Calculated properties

We ran PBEsol on Ni5Au2Sn [#139] and found that its unit cell volume is 209.3 Å³ and its number of formula units Z is 2.
We ran PBEsol on Ba4ZrTiSn2O12 [I4/mmm] and found that its unit cell volume is 555.0 Å³ and its number of formula units Z is 2.